Calculated properties

At the r²SCAN level, TiMnFeSb in F-43m shows a magnitude of the Ti spin magnetic moment with spin-orbit coupling of 1.09 Bohr magnetons, a magnitude of the Mn spin magnetic moment with spin-orbit coupling of 3.29 Bohr magnetons, a magnitude of the Fe spin magnetic moment with spin-orbit coupling of 2.54 Bohr magnetons and a total spin moment (SOC included) of 4.31 μB per formula unit.

At the r²SCAN+rVV10 level, UBa2Rb3S6 in C2/m shows a magnitude of the U spin magnetic moment with spin-orbit coupling of 1.10 Bohr magnetons and a total spin moment (SOC included) of 0.93 μB per formula unit.

At the r²SCAN level, Ca3ReO6 in P21/c shows a magnitude of the Re spin magnetic moment with spin-orbit coupling of 0.39 Bohr magnetons.

At the r²SCAN+rVV10 level, Au3Ni3Te8 in R-3m shows a magnitude of the Ni spin magnetic moment with spin-orbit coupling of 0.18 Bohr magnetons.

According to r²SCAN, K2GdIrO6 in Fm-3m has a magnitude of the Gd spin magnetic moment with spin-orbit coupling of 6.78 Bohr magnetons, a magnitude of the Ir spin magnetic moment with spin-orbit coupling of 0.59 Bohr magnetons and a total spin moment (SOC included) of 5.34 μB per formula unit.

According to r²SCAN+rVV10, UPb2Na3Se6 in C2/m has a magnitude of the U spin magnetic moment with spin-orbit coupling of 1.22 Bohr magnetons.

At the r²SCAN+rVV10 level, GaBa2Te in Cmcm shows a magnitude of the Ga spin magnetic moment with spin-orbit coupling of 0.17 Bohr magnetons.

At the r²SCAN level, OsCeSi in P4/nmm shows a magnitude of the Ce spin magnetic moment with spin-orbit coupling of 0.78 Bohr magnetons.

At the r²SCAN+rVV10 level, Np3CdRb2S8 in Cm shows a magnitude of the Np spin magnetic moment with spin-orbit coupling of 2.76 Bohr magnetons.

According to r²SCAN, IrRbCs2O4 in I-4m2 has a magnitude of the Ir spin magnetic moment with spin-orbit coupling of 0.63 Bohr magnetons and a magnitude of the O spin magnetic moment with spin-orbit coupling of 0.20 Bohr magnetons.

According to r²SCAN, VOs in Pm-3m has a magnitude of the V spin magnetic moment with spin-orbit coupling of 0.82 Bohr magnetons, a magnitude of the Os spin magnetic moment with spin-orbit coupling of 0.15 Bohr magnetons and a total spin moment (SOC included) of 0.74 μB per formula unit.

According to r²SCAN, Ir4RuCo in Cmc2_1 has a magnitude of the Co spin magnetic moment with spin-orbit coupling of 1.84 Bohr magnetons and a magnitude of the Ru spin magnetic moment with spin-orbit coupling of 0.18 Bohr magnetons.

At the r²SCAN level, NaPuH2F6 in P2_1/c shows a magnitude of the Pu spin magnetic moment with spin-orbit coupling of 4.28 Bohr magnetons.

According to r²SCAN, Mg2Hf in I4/mmm has a magnitude of the Hf spin magnetic moment with spin-orbit coupling of 0.36 Bohr magnetons.

According to r²SCAN+U, RhNiAc2O6 in P2_1/c has a magnitude of the Ni spin magnetic moment with spin-orbit coupling of 1.65 Bohr magnetons and a magnitude of the Rh spin magnetic moment with spin-orbit coupling of 0.49 Bohr magnetons.

At the r²SCAN+rVV10 level, TiNp2K2S6 in C2/m shows a magnitude of the Np spin magnetic moment with spin-orbit coupling of 3.21 Bohr magnetons, a magnitude of the Ti spin magnetic moment with spin-orbit coupling of 0.67 Bohr magnetons and a total spin moment (SOC included) of 7.73 μB per formula unit.

According to r²SCAN+rVV10, YPuTe2 in R-3m has a magnitude of the Pu spin magnetic moment with spin-orbit coupling of 5.16 Bohr magnetons and a total spin moment (SOC included) of 5.65 μB per formula unit.

At the r²SCAN level, Mn4TaMg in F-43m shows a magnitude of the Mn spin magnetic moment with spin-orbit coupling of 2.63 Bohr magnetons.

At the r²SCAN level, Bi3Pd12Mn in P4/mmm shows a magnitude of the Mn spin magnetic moment with spin-orbit coupling of 4.27 Bohr magnetons.

At the r²SCAN level, Pt6Fe5Ta in Cmmm shows a magnitude of the Ta spin magnetic moment with spin-orbit coupling of 0.38 Bohr magnetons, a magnitude of the Pt spin magnetic moment with spin-orbit coupling of 0.26 Bohr magnetons and a total spin moment (SOC included) of 16.27 μB per formula unit.

According to r²SCAN, IrPuMg2O8 in Cmmm has a magnitude of the Pu spin magnetic moment with spin-orbit coupling of 1.14 Bohr magnetons and a magnitude of the Ir spin magnetic moment with spin-orbit coupling of 0.69 Bohr magnetons.

At the r²SCAN+U level, Mn2CuTl3Cl9 in C2/m shows a magnitude of the Cu spin magnetic moment with spin-orbit coupling of 0.49 Bohr magnetons and a magnitude of the Mn spin magnetic moment with spin-orbit coupling of 4.36 Bohr magnetons.

According to r²SCAN, Ir5CoFe4 in Pmmm has a magnitude of the Fe spin magnetic moment with spin-orbit coupling of 3.22 Bohr magnetons and a magnitude of the Co spin magnetic moment with spin-orbit coupling of 2.13 Bohr magnetons.

According to r²SCAN, Fe3Co2Ir4 in C2/m has a magnitude of the Co spin magnetic moment with spin-orbit coupling of 1.87 Bohr magnetons.

At the r²SCAN level, Pd8Fe2Sb in C2/m shows a magnitude of the Fe spin magnetic moment with spin-orbit coupling of 3.50 Bohr magnetons and a total spin moment (SOC included) of 8.32 μB per formula unit.

At the r²SCAN level, CrLi4Po3O12 in P2 shows a magnitude of the Cr spin magnetic moment with spin-orbit coupling of 1.56 Bohr magnetons.

According to r²SCAN, Fe2TaB in Cmcm has a magnitude of the Fe spin magnetic moment with spin-orbit coupling of 1.88 Bohr magnetons.

At the r²SCAN level, Ti2Pu2O7 in C2/m shows a magnitude of the Pu spin magnetic moment with spin-orbit coupling of 4.17 Bohr magnetons.

According to r²SCAN+U, CaNiSnO9P2 in Pnma has a magnitude of the Ni spin magnetic moment with spin-orbit coupling of 1.73 Bohr magnetons.

According to r²SCAN+U, IrRhNiO6 in P-31c has a magnitude of the Ni spin magnetic moment with spin-orbit coupling of 1.61 Bohr magnetons, a magnitude of the Rh spin magnetic moment with spin-orbit coupling of 0.55 Bohr magnetons, a magnitude of the Ir spin magnetic moment with spin-orbit coupling of 0.81 Bohr magnetons, a magnitude of the O spin magnetic moment with spin-orbit coupling of 0.25 Bohr magnetons and a total spin moment (SOC included) of 1.78 μB per formula unit.

According to r²SCAN, PbRuP2O8 in C2/m has a magnitude of the Ru spin magnetic moment with spin-orbit coupling of 1.09 Bohr magnetons.

At the r²SCAN level, Ga2IrRhMn2Ti2 in P-4m2 shows a magnitude of the Mn spin magnetic moment with spin-orbit coupling of 3.66 Bohr magnetons.